DFT results

Q: What does DFT-r2SCAN give for Cs3MnF7 [P4/mbm] (remark: the magnetic order is undecided)?
A: The largest atomic magnetic moment is 2.44 Bohr magnetons and the net magnetization is 0.16 T.

Task: estimate the DFT-r2SCAN result for CsFeSe2 [C2].
Answer: largest atomic magnetic moment 3.51 Bohr magnetons, net magnetization 0.00 T and energy gain of the FM state over the most stable alternative spin configuration -379 meV per magnetic atom

Q: What does r2SCAN+U give for orthorhombic Li5V2Si2O10 [#25]?
A: The largest atomic magnetic moment is 1.45 Bohr magnetons, the net magnetization is 0.00 T and the energy gain of the FM state over the most stable alternative spin configuration is -1 meV per magnetic atom.

Task: estimate the DFT-r2SCAN result for orthorhombic Li2CoTe2 [#51].
Answer: largest atomic magnetic moment 2.20 Bohr magnetons, net magnetization 0.00 T and energy gain of the FM state over the most stable alternative spin configuration -80 meV per magnetic atom

Q: What does DFT-r2SCAN give for VIr2Be [Fm-3m]?
A: The largest atomic magnetic moment is 0.93 Bohr magnetons, the net magnetization is 0.23 T, the abs((N_↑ − N_↓)/(N_↑ + N_↓)) at EF is 99 % and the energy gain of the FM state over the most stable alternative spin configuration is 11 meV per magnetic atom.

Q: What does r2SCAN+rVV10 give for trigonal CaMnCuP2 [#156]?
A: The largest atomic magnetic moment is 3.45 Bohr magnetons, the net magnetization is 0.00 T, the abs((N_↑ − N_↓)/(N_↑ + N_↓)) at EF is 0.0 % and the energy gain of the FM state over the most stable alternative spin configuration is -55 meV per magnetic atom.

Task: estimate the DFT-r2SCAN result for tetragonal Mn3Co3Ga2C [#131].
Answer: largest atomic magnetic moment 2.91 Bohr magnetons, net magnetization 1.41 T, abs((N_↑ − N_↓)/(N_↑ + N_↓)) at EF 19 % and energy gain of the FM state over the most stable alternative spin configuration 25 meV per magnetic atom

Task: estimate the DFT-r2SCAN result for cubic Nb3Au [#223] (remark: the magnetic order is undecided).
Answer: largest atomic magnetic moment 0.14 Bohr magnetons, net magnetization 0.11 T, abs((N_↑ − N_↓)/(N_↑ + N_↓)) at EF 14 % and energy gain of the FM state over the most stable alternative spin configuration 2 meV per magnetic atom

Q: What does DFT-r2SCAN give for monoclinic K6Fe2O5 [#8]?
A: The largest atomic magnetic moment is 3.13 Bohr magnetons, the net magnetization is 0.00 T and the energy gain of the FM state over the most stable alternative spin configuration is -102 meV per magnetic atom.

Task: estimate the r2SCAN+U+rVV10 result for rhombohedral Ca4FeO5 [#166] (remark: the magnetic order is undecided).
Answer: largest atomic magnetic moment 3.56 Bohr magnetons, net magnetization 0.36 T and energy gain of the FM state over the most stable alternative spin configuration 0.0 meV per magnetic atom

Task: estimate the DFT-PBEsol result for hexagonal TiCoGe [#189] (remark: the magnetic order is undecided).
Answer: largest atomic magnetic moment 0.27 Bohr magnetons, net magnetization 0.00 T, abs((N_↑ − N_↓)/(N_↑ + N_↓)) at EF 0.0 % and energy gain of the FM state over the most stable alternative spin configuration -2 meV per magnetic atom

Q: What does DFT-r2SCAN give for monoclinic Na2CuFe3O8 [#6] (remark: the magnetic order is undecided)?
A: The largest atomic magnetic moment is 3.79 Bohr magnetons, the net magnetization is 0.00 T and the energy gain of the FM state over the most stable alternative spin configuration is -56 meV per magnetic atom.